{"formula": "ScPtB4", "sg": "Pbam", "xc": "r²SCAN", "mean Bader basin volume (Sc) [Å³]": 9.7, "mean Bader basin volume (Pt) [Å³]": 16.6, "mean Bader basin volume (B) [Å³]": 8.3}
{"formula": "Pt2AuB", "sg": "R-3m", "xc": "r²SCAN", "mean Bader basin volume (Pt) [Å³]": 16.6, "mean Bader basin volume (Au) [Å³]": 19.1, "mean Bader basin volume (B) [Å³]": 5.8}
{"formula": "ordered Mg0.5Zn2.5Pd2", "sg": "P4/mmm", "xc": "r²SCAN", "mean Bader basin volume (Mg) [Å³]": 6.1, "mean Bader basin volume (Pd) [Å³]": 17.2, "mean Bader basin volume (Zn) [Å³]": 14.0}
{"formula": "Pb2AuBr6", "sg": "P21/c", "xc": "r2SCAN+rVV10", "mean Bader basin volume (Pb) [Å³]": 24.6, "mean Bader basin volume (Au) [Å³]": 21.0, "mean Bader basin volume (Br) [Å³]": 33.2}